Simulation summary

formula, space group, case, method, result
SnMg2F6, No. 162, mobile holes (h⁺), HSE06 + SOC, maximum S²σ/τ at 300 K for abs(S) ≥ 100 μV/K 9.8 ×10¹⁰ W/(m K² s)
Li2O2, Immm, electrons, HSE06 + SOC, maximum S²σ/τ at 300 K for abs(S) ≥ 100 μV/K 20 ×10¹⁰ W/(m K² s)
PdBa4O6, No. 167, mobile electrons, HSE06 + SOC, maximum power factor divided by relaxation time at 300 K 22 ×10¹⁰ W/(m K² s); maximum power factor divided by relaxation time at 600 K 24 ×10¹⁰ W/(m K² s); maximum power factor divided by relaxation time at 900 K 22 ×10¹⁰ W/(m K² s)
AlKF4, No. 123, mobile electrons, HSE06 + SOC, maximum power factor divided by relaxation time at 300 K 3.1 ×10¹⁰ W/(m K² s); maximum power factor divided by relaxation time at 600 K 8.7 ×10¹⁰ W/(m K² s); maximum power factor divided by relaxation time at 900 K 16 ×10¹⁰ W/(m K² s)